| Formula | Space group | Case | Theory | Remark | Workfunction [eV] | expt. |
|---|---|---|---|---|---|---|
| TaMo3 | P4/nmm | (214) surface | r2SCAN meta-GGA | - | 3.98 | - |
| YZnAl | P63/mmc | (10-12) surface | r2SCAN meta-GGA | - | 3.45 | - |
| In4Sb3Se | I-42m | (001) face, a half-occupied layer of In termination above 2 Sb | r2SCAN+rVV10 | - | 3.98 | - |
| K2Hg7 | P-3m1 | (10-10) face, Hg termination above K | r2SCAN meta-GGA | - | 2.84 | - |
| BaYCoMnO5 | Pm | (100) surface, ending in BaYO2 over CoMnO3 | r2SCAN meta-GGA | - | 1.57 | - |
| MgLaRhSi2 | I-4m2 | (100) surface, 6.2 Å film | DFT (PBEsol) | - | 3.75 | - |
| LuPd2Si2 | I4/mmm | (101) surface, ending in half a plane of Lu over Pd | r2SCAN meta-GGA | - | 3.69 | - |
| 4H-Ag | - | (11-20) face, 7.2 Å film | r2SCAN+D3(BJ) | doubtful | 4.13 | Ag (phase not stated): work function = 4.5 eV (approximate value, before Cs deposition) |
| Ca5P3 | C2/m | (131) surface | r2SCAN+rVV10 | - | 2.45 | - |
| Hf2Mo2C3 | C2/m | (001) face | r2SCAN meta-GGA | - | 3.98 | - |
| ZrReSe4 | C2/m | two-dimensional crystal, 2 layers | r2SCAN+rVV10 | - | 5.57 | - |
| NiPd2Zn3 | P4/mmm | (001) face, Pd termination above Zn and Pd | r2SCAN meta-GGA | - | 4.84 | - |
| Ca11Bi10 | I4/mmm | (110) face, 2 Ca (out of Ca4Bi) termination above Ca4Bi8 | r2SCAN+rVV10 | - | 2.53 | - |
| RuAl2 | I4/mmm | (101) face, Al termination above Ru | r2SCAN meta-GGA | - | 4.35 | - |
| RuIr3 | I4/mmm | (112) face | r2SCAN meta-GGA | - | 5.40 | - |
| Hf2Ni2Sn | P42/mnm | (100) face, 7.0 Å film | HISS | - | 3.83 | - |
| CoGa2 | P4/mmm | (211) face, no spin | r2SCAN+rVV10 | - | 4.67 | - |
| AuAg3 | Cmcm | (010) face, 9.9 Å film | r2SCAN meta-GGA | - | 4.60 | - |
| CrRu3 | P63/mmc | (20-21) surface | r2SCAN meta-GGA | - | 4.69 | - |
| Co3Pt5 | P4/mmm | (100) face, Co2Pt2 termination above CoPt3 | r2SCAN meta-GGA | - | 4.64 | - |
| Y2CTe | R-3m | (10-17) surface | r2SCAN meta-GGA | - | 4.18 | - |
| Ag3Cu4 | I4/mmm | (100) surface, 7.1 Å film | HSE12s | - | 4.01 | - |
| HfPtSe3Te | C2/m | two-dimensional crystal, 2 layers | rev-vdW-DF2 | doubtful | 4.84 | - |
| PdHgAs | I4/mmm | (211) surface | DFT (PBEsol) | - | 4.65 | - |